Computed values

At the r²SCAN level, an isolated Te solute atom in W<sub>2</sub>C (space group Pbcn) (remark: it replaces W; with a chemical potential of 0.0 eV for the replaced atom) shows a solution energy relative to the elemental solute of 5.59 eV.
At the r²SCAN level, a dilute V solute in Cu3Al (space group Pmmn) (remark: it replaces Al; with a chemical potential of -0.69 eV for the replaced atom) shows a solution energy relative to the elemental solute of 0.66 eV.
At the r²SCAN level, an isolated Sr solute atom in Cu3Au-type Ni<sub>3</sub>Pt (remark: it replaces Ni; with a chemical potential of -0.05 eV for the replaced atom) shows a solution energy relative to the elemental solute of 2.54 eV.
According to r²SCAN, an isolated Zr solute atom in tetragonal MoSi<sub>2</sub> (remark: it replaces Mo; with a chemical potential of -1.41 eV for the replaced atom) has a solution energy relative to the elemental solute of 0.02 eV.
According to r²SCAN, an isolated Al solute atom in beta-Ta<sub>2</sub>N (remark: it replaces Ta; with a chemical potential of -0.39 eV for the replaced atom) has a solution energy relative to the elemental solute of 1.01 eV.
According to r²SCAN, an isolated Al solute atom in NbMn<sub>2</sub> (space group P6<sub>3</sub>/mmc) (remark: it replaces Mn; with a chemical potential of -0.08 eV for the replaced atom) has a solution energy relative to the elemental solute of -1.04 eV.
According to r²SCAN, an isolated Sn solute atom in LaAsS (space group Pnma) (remark: it replaces As; with a chemical potential of -0.42 eV for the replaced atom) has a solution energy relative to the elemental solute of 0.59 eV.
At the r²SCAN level, an isolated P solute atom in beta-ZrSi (space group Cmcm) (remark: it replaces Si; with a chemical potential of -1.24 eV for the replaced atom) shows a solution energy relative to the elemental solute of -1.48 eV.
At the r²SCAN level, an isolated Se solute atom in L10 MnPt (remark: it replaces Pt; with a chemical potential of -1.32 eV for the replaced atom) shows a solution energy relative to the elemental solute of 1.79 eV.
According to r²SCAN, an isolated Co solute atom in rock salt NbN (remark: it replaces Nb; with a chemical potential of -0.69 eV for the replaced atom) has a solution energy relative to the elemental solute of 1.13 eV.
At the r²SCAN level, a dilute Si solute in Sc6In2O (space group Fm-3m) (remark: it replaces In; with a chemical potential of -1.53 eV for the replaced atom) shows a solution energy relative to the elemental solute of -1.46 eV.
At the r²SCAN level, a dilute Sc solute in BaIrP (space group P213) (remark: it replaces Ba; with a chemical potential of -1.49 eV for the replaced atom) shows a solution energy relative to the elemental solute of -0.51 eV.
At the r²SCAN level, an isolated Ca solute atom in La<sub>6</sub>Pd<sub>13</sub>Zn<sub>4</sub> (space group Im-3m) (remark: it replaces La; with a chemical potential of -1.28 eV for the replaced atom) shows a solution energy relative to the elemental solute of -0.85 eV.
According to r²SCAN, an isolated Ir solute atom in orthorhombic MnAl<sub>6</sub> (remark: it replaces Mn; with a chemical potential of -0.93 eV for the replaced atom) has a solution energy relative to the elemental solute of -2.98 eV.
At the r²SCAN level, a dilute Si solute in MnCu7 (space group Fm-3m) (remark: it replaces Mn; with a chemical potential of -0.18 eV for the replaced atom) shows a solution energy relative to the elemental solute of -0.68 eV.
At the r2SCAN+rVV10 level, a dilute Mn solute in PdTe2 (space group P-3m1) (remark: it replaces Pd; with a chemical potential of -1.05 eV for the replaced atom) shows a solution energy relative to the elemental solute of -0.98 eV.
According to r²SCAN, dilute O at the B position (O<sub>B</sub>) in AlB2-type YB<sub>2</sub> (remark: with a chemical potential of -0.94 eV for the replaced atom) has a solution energy relative to the elemental solute of -2.90 eV.
According to r²SCAN, an isolated P solute atom in Ru<sub>5</sub>Si<sub>3</sub> (space group Pbam) (remark: it replaces Si; with a chemical potential of -1.32 eV for the replaced atom) has a solution energy relative to the elemental solute of -1.55 eV.
According to r²SCAN, an isolated Ga solute atom in NiPd<sub>3</sub>Si<sub>4</sub> (space group P2<sub>1</sub>/m) (remark: it replaces Si; with a chemical potential of 0.0 eV for the replaced atom) has a solution energy relative to the elemental solute of -0.44 eV.
According to r²SCAN, an isolated Mn solute atom in C15 LaNi<sub>2</sub> (space group Fd-3m) (remark: it replaces La; with a chemical potential of -0.23 eV for the replaced atom) has a solution energy relative to the elemental solute of 0.00 eV.
According to r²SCAN, an isolated P solute atom in TiGeSi (space group C2/c) (remark: it replaces Si; with a chemical potential of -0.27 eV for the replaced atom) has a solution energy relative to the elemental solute of -0.73 eV.
According to r²SCAN, an isolated Cr solute atom in awaruite (FeNi<sub>3</sub>) (remark: it replaces Fe; with a chemical potential of -0.51 eV for the replaced atom) has a solution energy relative to the elemental solute of 0.02 eV.
According to r²SCAN, dilute O at the C position (O<sub>C</sub>) in HfAl<sub>4</sub>C<sub>4</sub> (space group P-3m1) (remark: with a chemical potential of 0.0 eV for the replaced atom) has a solution energy relative to the elemental solute of -5.88 eV.
At the r²SCAN level, an isolated V solute atom in Ni<sub>7</sub>PtSi<sub>8</sub> (space group P-1) (remark: it replaces Ni; with a chemical potential of -0.85 eV for the replaced atom) shows a solution energy relative to the elemental solute of 0.00 eV.